First-principles data

At the r2SCAN + spin-orbit coupling level, As1 Cd1 Cl1 (space group P21/m) shows a valence-band spin-splitting energy of 0.00 meV, a VB spin-splitting coefficient α of 0.00 eV Å, a magnitude of the conduction-band spin splitting of 0.00 meV and a spin-splitting parameter α of the conduction band of 0.00 eV Å.

According to r2SCAN + spin-orbit coupling, C2 Fr2 Pd1 (space group P-3m1) has a valence-band spin-splitting energy of 0.00 meV, a VB spin-splitting coefficient α of 0.00 eV Å, a magnitude of the conduction-band spin splitting of 0.00 meV and a spin-splitting parameter α of the conduction band of 0.00 eV Å.

At the r2SCAN + spin-orbit coupling level, Cu3 O4 P1 (space group P-3m1) shows a valence-band spin-splitting energy of 0.00 meV, a VB spin-splitting coefficient α of 0.00 eV Å, a magnitude of the conduction-band spin splitting of 0.00 meV and a spin-splitting parameter α of the conduction band of 0.00 eV Å.

According to r2SCAN + spin-orbit coupling, Au2 Ba1 Ge1 Se4 (space group I222) has a valence-band spin-splitting energy of 26 meV, a VB spin-splitting coefficient α of 0.30 eV Å, a magnitude of the conduction-band spin splitting of 5 meV and a spin-splitting parameter α of the conduction band of 0.15 eV Å.